Simulation summary

According to perturbation theory (r2SCAN), tetragonal MgAs₂P₂ (P4₁2₁2) (temperature: 900, bands: hse06, carriers: electrons, doping: 19) has an electronic permittivity, as AMSET was given it of 10.1.